Computed values

| formula | symmetry | case | theory | wavenumber below which modes carry 50% of the heat in a polycrystal with 100 nm grains [cm-1] | wavenumber below which modes carry 90% of the heat in a polycrystal with 100 nm grains [cm-1] |
|---|---|---|---|---|---|
| ScV(PO4)2 | C2/m | at 300 K | r2SCAN+U | 123 | 283 |